First-principles data

NiLaGe3 [I4mm, no. 107] by DFT (r2SCAN) -> energy above the convex hull 12 meV atom⁻¹, cohesive energy (E_coh) 4.68 eV atom⁻¹, density of states at the Fermi level 0.22 per eV per atom, Sommerfeld constant without mass enhancement 2.60 mJ/(mol K²), D_calc 7.34 g/cc
MgAg4Sb [C2/m] by DFT (r2SCAN) -> energy above the convex hull 123 meV atom⁻¹, cohesive energy (E_coh) 2.64 eV atom⁻¹, density of states at the Fermi level 0.25 per eV per atom, Sommerfeld constant without mass enhancement 3.48 mJ/(mol K²), D_calc 8.40 g/cc, spin-orbit-corrected formation energy per atom -0.019 eV atom⁻¹
Mg2KRb3F9 [P-3m1, no. 164] by DFT (r2SCAN) -> energy above the convex hull 65 meV atom⁻¹, cohesive energy (E_coh) 4.07 eV atom⁻¹, density of states at the Fermi level 0.81 per eV per atom, Sommerfeld constant without mass enhancement 28.6 mJ/(mol K²), D_calc 3.58 g/cc
AgPt2Ca2 [C2/c, no. 15] by DFT (r2SCAN) -> energy above the convex hull 30 meV atom⁻¹, cohesive energy (E_coh) 4.47 eV atom⁻¹, density of states at the Fermi level 0.29 per eV per atom, Sommerfeld constant without mass enhancement 3.40 mJ/(mol K²), D_calc 8.94 g/cc, spin-orbit-corrected formation energy per atom -0.755 eV atom⁻¹
La6Ir2C [P21/c] by DFT (r2SCAN) -> energy above the convex hull 32 meV atom⁻¹, cohesive energy (E_coh) 5.56 eV atom⁻¹, density of states at the Fermi level 0.95 per eV per atom, Sommerfeld constant without mass enhancement 20.25 mJ/(mol K²), D_calc 8.02 g/cc, spin-orbit-corrected formation energy per atom -0.498 eV atom⁻¹
GaInMgSc [Pmmm, no. 47] by DFT (r2SCAN) -> energy above the convex hull 23 meV atom⁻¹, cohesive energy (E_coh) 3.19 eV atom⁻¹, density of states at the Fermi level 0.30 per eV per atom, Sommerfeld constant without mass enhancement 2.84 mJ/(mol K²), D_calc 5.29 g/cc
ZnRh3Ta2 [P-3m1, no. 164] by DFT (r2SCAN) -> energy above the convex hull 102 meV atom⁻¹, cohesive energy (E_coh) 6.13 eV atom⁻¹, density of states at the Fermi level 0.58 per eV per atom, Sommerfeld constant without mass enhancement 8.16 mJ/(mol K²), D_calc 13.57 g/cc, spin-orbit-corrected formation energy per atom -0.513 eV atom⁻¹
Gd2Mg3Ni2 [Cmmm] by DFT (r2SCAN) -> energy above the convex hull 5 meV atom⁻¹, cohesive energy (E_coh) 3.43 eV atom⁻¹, density of states at the Fermi level 0.56 per eV per atom, Sommerfeld constant without mass enhancement 9.31 mJ/(mol K²), D_calc 5.50 g/cc
AlGaCuNb [Pmmm, no. 47] by DFT (r2SCAN) -> energy above the convex hull 29 meV atom⁻¹, cohesive energy (E_coh) 4.55 eV atom⁻¹, density of states at the Fermi level 0.22 per eV per atom, Sommerfeld constant without mass enhancement 2.04 mJ/(mol K²), D_calc 7.16 g/cc
La6CaTe8 [Fm-3m, no. 225] by r²SCAN+rVV10 -> energy above the convex hull 11 meV atom⁻¹, cohesive energy (E_coh) 5.03 eV atom⁻¹, density of states at the Fermi level 0.34 per eV per atom, Sommerfeld constant without mass enhancement 12.0 mJ/(mol K²), D_calc 5.89 g/cc, spin-orbit-corrected formation energy per atom -1.850 eV atom⁻¹
Al3CuNi4 [P4/mmm, no. 123] by DFT (r2SCAN) -> energy above the convex hull 25 meV atom⁻¹, cohesive energy (E_coh) 4.67 eV atom⁻¹, density of states at the Fermi level 0.46 per eV per atom, Sommerfeld constant without mass enhancement 8.64 mJ/(mol K²), D_calc 6.84 g/cc
LiMgPdSn-type CoFeMnSi by DFT (r2SCAN) -> energy above the convex hull 160 meV atom⁻¹, cohesive energy (E_coh) 4.54 eV atom⁻¹, density of states at the Fermi level 0.65 per eV per atom, Sommerfeld constant without mass enhancement 6.16 mJ/(mol K²), D_calc 7.30 g/cc
CuCaSrBa2 [P4/mmm, no. 123] by DFT (r2SCAN) -> energy above the convex hull 88 meV atom⁻¹, cohesive energy (E_coh) 2.34 eV atom⁻¹, density of states at the Fermi level 0.79 per eV per atom, Sommerfeld constant without mass enhancement 9.25 mJ/(mol K²), D_calc 3.20 g/cc
Sn2Rh2Ba [Fddd, no. 70] by DFT (r2SCAN) -> energy above the convex hull 22 meV atom⁻¹, cohesive energy (E_coh) 4.53 eV atom⁻¹, density of states at the Fermi level 0.67 per eV per atom, Sommerfeld constant without mass enhancement 7.95 mJ/(mol K²), D_calc 7.61 g/cc, spin-orbit-corrected formation energy per atom -0.640 eV atom⁻¹
Ga3CuPd4La2 [P-4m2, no. 115] by DFT (r2SCAN) -> energy above the convex hull 23 meV atom⁻¹, cohesive energy (E_coh) 4.44 eV atom⁻¹, density of states at the Fermi level 0.59 per eV per atom, Sommerfeld constant without mass enhancement 14.0 mJ/(mol K²), D_calc 8.39 g/cc
Sr2PtGeN [P21/m] by DFT (r2SCAN) -> energy above the convex hull 86 meV atom⁻¹, cohesive energy (E_coh) 4.40 eV atom⁻¹, density of states at the Fermi level 0.37 per eV per atom, Sommerfeld constant without mass enhancement 4.40 mJ/(mol K²), D_calc 6.57 g/cc, spin-orbit-corrected formation energy per atom -0.790 eV atom⁻¹
Ca3Pt2Ag [P4/mmm] by DFT (r2SCAN) -> energy above the convex hull 35 meV atom⁻¹, cohesive energy (E_coh) 4.16 eV atom⁻¹, density of states at the Fermi level 0.27 per eV per atom, Sommerfeld constant without mass enhancement 3.90 mJ/(mol K²), D_calc 7.71 g/cc, spin-orbit-corrected formation energy per atom -0.701 eV atom⁻¹
Sr2NiSn6 [P-3m1] by DFT (r2SCAN) -> energy above the convex hull 61 meV atom⁻¹, cohesive energy (E_coh) 3.48 eV atom⁻¹, density of states at the Fermi level 0.42 per eV per atom, Sommerfeld constant without mass enhancement 9.00 mJ/(mol K²), D_calc 6.60 g/cc, spin-orbit-corrected formation energy per atom -0.387 eV atom⁻¹
AlCu2Pt8 [C2/m, no. 12] by DFT (r2SCAN) -> energy above the convex hull 46 meV atom⁻¹, cohesive energy (E_coh) 5.48 eV atom⁻¹, density of states at the Fermi level 0.67 per eV per atom, Sommerfeld constant without mass enhancement 17.4 mJ/(mol K²), D_calc 17.84 g/cc, spin-orbit-corrected formation energy per atom -0.299 eV atom⁻¹
Ba2AgAu2 [Immm] by DFT (r2SCAN) -> energy above the convex hull 53 meV atom⁻¹, cohesive energy (E_coh) 3.37 eV atom⁻¹, density of states at the Fermi level 0.53 per eV per atom, Sommerfeld constant without mass enhancement 6.25 mJ/(mol K²), D_calc 8.63 g/cc, spin-orbit-corrected formation energy per atom -0.600 eV atom⁻¹
Zn12Cu5Y2 [R-3m, no. 166] by DFT (r2SCAN) -> energy above the convex hull 5 meV atom⁻¹, cohesive energy (E_coh) 2.67 eV atom⁻¹, density of states at the Fermi level 0.36 per eV per atom, Sommerfeld constant without mass enhancement 16.1 mJ/(mol K²), D_calc 7.58 g/cc
LaSc2S4 [Cmcm] by DFT (r2SCAN) -> energy above the convex hull 3 meV atom⁻¹, cohesive energy (E_coh) 5.73 eV atom⁻¹, density of states at the Fermi level 0.33 per eV per atom, Sommerfeld constant without mass enhancement 5.53 mJ/(mol K²), D_calc 3.98 g/cc
Nb2VSe2S4 [P3m1] by r²SCAN+rVV10 -> energy above the convex hull 68 meV atom⁻¹, cohesive energy (E_coh) 5.11 eV atom⁻¹, density of states at the Fermi level 0.32 per eV per atom, Sommerfeld constant without mass enhancement 6.75 mJ/(mol K²), D_calc 4.68 g/cc
GaPdNiLa [P-3m1, no. 164] by DFT (r2SCAN) -> energy above the convex hull 43 meV atom⁻¹, cohesive energy (E_coh) 4.55 eV atom⁻¹, density of states at the Fermi level 0.56 per eV per atom, Sommerfeld constant without mass enhancement 5.28 mJ/(mol K²), D_calc 7.96 g/cc
GaZnNi2 [P4/mmm, no. 123] by DFT (r2SCAN) -> energy above the convex hull 15 meV atom⁻¹, cohesive energy (E_coh) 3.72 eV atom⁻¹, density of states at the Fermi level 0.50 per eV per atom, Sommerfeld constant without mass enhancement 4.72 mJ/(mol K²), D_calc 8.92 g/cc
Sn2Ba8Ge [C2/m, no. 12] by DFT (r2SCAN) -> energy above the convex hull 66 meV atom⁻¹, cohesive energy (E_coh) 2.95 eV atom⁻¹, density of states at the Fermi level 0.41 per eV per atom, Sommerfeld constant without mass enhancement 10.7 mJ/(mol K²), D_calc 4.67 g/cc, spin-orbit-corrected formation energy per atom -0.529 eV atom⁻¹
Ir4Mg3Ge4 [Immm, no. 71] by DFT (r2SCAN) -> energy above the convex hull 100 meV atom⁻¹, cohesive energy (E_coh) 4.87 eV atom⁻¹, density of states at the Fermi level 0.26 per eV per atom, Sommerfeld constant without mass enhancement 6.7 mJ/(mol K²), D_calc 10.7 g/cc, spin-orbit-corrected formation energy per atom -0.381 eV atom⁻¹
Cr3NiSb4 [P-3m1] by DFT (r2SCAN) -> energy above the convex hull 23 meV atom⁻¹, cohesive energy (E_coh) 3.31 eV atom⁻¹, density of states at the Fermi level 0.25 per eV per atom, Sommerfeld constant without mass enhancement 4.72 mJ/(mol K²), D_calc 7.26 g/cc, spin-orbit-corrected formation energy per atom -0.149 eV atom⁻¹
In3Pd2La3 [C2/m, no. 12] by DFT (r2SCAN) -> energy above the convex hull 68 meV atom⁻¹, cohesive energy (E_coh) 4.16 eV atom⁻¹, density of states at the Fermi level 0.59 per eV per atom, Sommerfeld constant without mass enhancement 11.12 mJ/(mol K²), D_calc 7.58 g/cc
YNiBC [P4/nmm] by DFT (r2SCAN) -> energy above the convex hull 0.0 meV atom⁻¹, cohesive energy (E_coh) 6.25 eV atom⁻¹, density of states at the Fermi level 0.17 per eV per atom, Sommerfeld constant without mass enhancement 1.56 mJ/(mol K²), D_calc 5.88 g/cc
VMnAs2 [P-3m1] by DFT (r2SCAN) -> energy above the convex hull 22 meV atom⁻¹, cohesive energy (E_coh) 3.94 eV atom⁻¹, density of states at the Fermi level 0.36 per eV per atom, Sommerfeld constant without mass enhancement 3.36 mJ/(mol K²), D_calc 6.37 g/cc
Ag2RhSr8 [C2/m, no. 12] by r²SCAN+rVV10 -> energy above the convex hull 68 meV atom⁻¹, cohesive energy (E_coh) 2.63 eV atom⁻¹, density of states at the Fermi level 0.53 per eV per atom, Sommerfeld constant without mass enhancement 13.9 mJ/(mol K²), D_calc 3.56 g/cc